Simulation summary

formula	space group	case	method	result
orthorhombic EuZnGeS4	Fddd, orthorhombic	-	r²SCAN+U	mean field temperature 5.0 K; magnon bandwidth 0.55 meV; spin wave stiffness 2.9 meV Å²; exchange stiffness 0.02 pJ/m
DyAlO3	Pnma	(100) surface, ending in 2 O over Dy	r2SCAN meta-GGA	outer atoms move out from slab middle (O) -0.19 Å
monoclinic Ca2MnInO5	P2_1, monoclinic	300 K	r²SCAN+U	median free path (heat carriers) 5.7 nm; median speed (heat carriers) 2.7 km/s; median lifetime (heat carriers) 2.1 ps
Cu2PdF8	C2/m	-	r²SCAN+U+rVV10	volume 12.0 Å³/atom